Computed values

Task: estimate the r²SCAN result for tetragonal Co3Cu2Be2Al2 (No. 107).
Answer: magnetic moment 0.00 μB per formula unit

Q: What does r2SCAN+rVV10 give for monoclinic AlGe5Bi2 (No. 8)?
A: The net magnetic moment is 0.00 μB per formula unit.

Task: estimate the r2SCAN+U result for triclinic copper(II) ultraphosphate (No. 2).
Answer: net magnetic moment 1.00 μB/formula unit

Q: What does r2SCAN+rVV10 give for tetragonal lead molybdenum oxide (No. 125)?
A: The total magnetic moment per formula unit is 0.00 μ_B.

Task: estimate the r²SCAN result for orthorhombic Y2MnCo2 (No. 71).
Answer: net magnetic moment 0.00 μB per formula unit

Task: estimate the r²SCAN result for orthorhombic CrIn2S4 (No. 74) (remark: other calculations of this phase find no net moment).
Answer: net magnetic moment 3.79 μB per formula unit

Task: estimate the LDA result for monoclinic NaRuPb2O6 (No. 14) (remark: another spin order may be lower).
Answer: net magnetic moment 0.97 μB per formula unit

Task: estimate the r2SCAN+rVV10 result for monoclinic Ta2CrMn2Re (No. 12) (remark: doubtful; another spin order may be lower).
Answer: magnetic moment 4.06 μB per formula unit

Task: estimate the r2SCAN+rVV10 result for orthorhombic KMn2F7 (No. 65) (remark: another spin order may be lower).
Answer: magnetic moment 8.0 μB per formula unit

Q: What does r²SCAN give for tetragonal RbNi12CuZn9Sb2 (No. 99)?
A: The magnetic moment is 0.00 μB/formula unit.

Task: estimate the r²SCAN result for cubic Ca4Bi3Sb (No. 221).
Answer: magnetic moment 0.00 μB per formula unit

Q: What does r²SCAN give for triclinic La27MgIr17 (No. 1) (remark: the magnetic order is undecided)?
A: The total magnetic moment is 1.53 μB/formula unit.

Task: estimate the r²SCAN result for corundum-type chromium sesquioxide.
Answer: total spin moment 0.00 μB/formula unit

Task: estimate the r²SCAN result for AmZrO3 (Pnma).
Answer: total magnetic moment per formula unit 0.00 μ_B

Task: estimate the r²SCAN result for monoclinic Ti2Cu3P4 (No. 6).
Answer: total magnetic moment 0.00 μB/formula unit

Task: estimate the r2SCAN+rVV10 result for tetragonal Th2N2ClF (No. 99).
Answer: net magnetic moment 0.00 μB per formula unit